First-principles data

tetragonal Mg5SeS4 (I4/mmm, No. 139), n-type carriers
functional: r2SCAN+SOC
S (900 K, doping 1e+18 cm⁻³): -596 uV/K
S (900 K, doping 1e+19 cm⁻³): -398 uV/K
S (900 K, doping 1e+20 cm⁻³): -209 uV/K
S (900 K, doping 1e+21 cm⁻³): -69 uV/K

monoclinic Ba2BiSbO6, Si atom occupying a Sb lattice site (Si_Sb)
functional: HSE06 hybrid DFT
(1+/1-) charge transition level above the VBM: 0.65 eV
(1+/1-) charge transition level below the CBM: 2.16 eV

trigonal Ba3CeNi2O8 (P-3m1, No. 164)
functional: r2SCAN+U
energy offset ΔE to the next same-spin valence band: 0.08 eV

monoclinic LiCdPuO5 (C2/c, No. 15)
functional: r2SCAN meta-GGA
absolute value of the spin moment μS at the Pu site (SOC included): 0.95 μ_B

Zr3O3N2 (Cmcm), Dy on Zr's site, site 4c at 0 0.19 0.25
functional: HSE06 hybrid DFT
remark: further charges may be stable; 4f levels left out
(0/1-) charge transition level above the VBM: 0.41 eV
(0/1-) charge transition level below the CBM: 3.67 eV

monoclinic Mn(SO4)F (C2/c, No. 15)
functional: HSE06 hybrid DFT
largest absolute integrated magnetization in any Mn atomic sphere: 3.35 μ_B

monoclinic Tl2Hg3S4 (C2/c, No. 15)
functional: r2SCAN+rVV10
lattice vibrational free energy at 50 K: 21 meV/atom
lattice vibrational free energy at 100 K: 12 meV/atom
lattice vibrational free energy at 200 K: -20 meV/atom
lattice vibrational free energy at 298 K: -63 meV/atom
lattice vibrational free energy at 600 K: -239 meV/atom
lattice vibrational free energy at 1000 K: -531 meV/atom

orthorhombic Ca2Pt3Al9 (Cmcm, No. 63)
functional: r2SCAN meta-GGA
percent a-axis strain at 1% volumetric strain: 0.29
relative change in lattice constant b (%) for a volume expansion of 1%: 0.29
axial strain εc (%) at a volume strain of 1%: 0.43

cubic InZrCu4 (F-43m, No. 216)
functional: optB88-vdW
density of electronic states g(E) within roughly 0.2 eV on either side of the Fermi level: 0.679 states/eV per atom

LaPt5 (P6/mmm)
functional: r2SCAN meta-GGA
imaginary part of the interband dielectric function at 0.5 eV: 46
imaginary part of the interband dielectric function at 0.75 eV: 36
imaginary part of the interband dielectric function at 1 eV: 46
imaginary part of the interband dielectric function at 1.25 eV: 40
imaginary part of the interband dielectric function at 1.5 eV: 32
imaginary part of the interband dielectric function at 2 eV: 26

orthorhombic TlBaF5 (Pnma, No. 62)
functional: r2SCAN+rVV10
density ρ: 7.13 g/cm3
E_coh: 4.31 eV per atom

C13H16N4OS (P-1)
functional: r2SCAN+rVV10
electric field gradient Vzz at O: 13.5 ×10²¹ V/m²
η of the EFG at O: 0.46
size of the O NMR quadrupolar coupling CQ: 8.37 MHz
highest ν_NQR(O): 2.42 MHz
electric field gradient Vzz at S: 22.5 ×10²¹ V/m²
η of the EFG at S: 0.36